DFT results

When MgZr2In3 (Cmmm) is calculated with DFT-r2SCAN, the CIELAB lightness L* is 76, the CIE a* is -1, the b* value is -3 and the chroma (C*ab) is 3. When trigonal InSiTe3 (No. 162) is calculated with r2SCAN+rVV10 and r2SCAN, the average energy of the polar longitudinal-optic modes is 17 meV. When wurtzite GaN (P63mc) (on the r2SCAN structure) is calculated with AFQMC, under hydrostatic pressure (remark: in a supercell of 12 atoms, carried to the infinite crystal by the RPA), the bulk modulus B is 196 GPa. As measured, GaN (P63mc) has a bulk modulus of 180 GPa. We ran r2SCAN+rVV10 on AuInTe2 (Pbcn) and found that its exfoliation energy per unit area is 23.5 meV/Å^2, its exfoliation energy per atom is 115 meV per atom and its exfoliation energy relative to a lower-energy bulk stacking is 24.0 meV/Å^2.